[r2SCAN] orthorhombic iridium(IV) fluoride (IrF4) (Fdd2, No. 43), +0.5% isotropic strain within the (100) plane: longest distance from Ir to its first shell of neighbours = 2.022 Å, strain normal to the (100) plane = -0.502 %